{"compound": "RbLiOs2O8", "space_group": "C2/m", "method": "r2SCAN", "m_e* [m0]": 5.30}
{"compound": "spinel Cu2GeO4", "space_group": "I41/amd", "method": "r²SCAN+U", "volume per atom [Å³ per atom]": 11}
{"compound": "Ba1 F8 V2", "space_group": "C2/m", "method": "r²SCAN+U", "electric field gradient V_zz at Ba [×10²¹ V/m²]": 1.50, "η of the EFG at Ba": 0.28, "Ba quadrupolar coupling constant C_Q (absolute value) [MHz]": 8.54, "highest Ba NQR frequency [MHz]": 4.33, "electric field gradient V_zz at V [×10²¹ V/m²]": 8.55, "η of the EFG at V": 0.27}
{"compound": "Ba2 Fe1 O6 Sn1", "space_group": "P4/mmm", "method": "r²SCAN+U", "net magnetic moment μ [μB/atom]": 0.4}
{"compound": "In3 Sb1 Se2", "space_group": "Immm", "system": "external pressure of 0.5 GPa", "method": "HSE12s", "lowest optical phonon frequency at Γ (imaginary shown as negative) [cm⁻¹]": 20.50}
{"compound": "Ir4 P1 Si1", "space_group": "P4/mmm", "method": "r2SCAN", "stiffness matrix element C11 [GPa]": 402, "stiffness matrix element C12 [GPa]": 310, "stiffness matrix element C13 [GPa]": 155, "stiffness matrix element C33 [GPa]": 553, "stiffness matrix element C44 [GPa]": 38.6, "stiffness matrix element C66 [GPa]": 200}
{"compound": "NbNiCuAl", "space_group": "P-6m2", "method": "SevenNet-l3i5 (machine-learned potential)", "volume per atom [Å³ per atom]": 14}
{"compound": "C1 Ga1 Ti2", "space_group": "R3m", "method": "r2SCAN", "density of states N(E) averaged over approximately E_F ± 0.4 eV [states/eV per atom]": 0.372}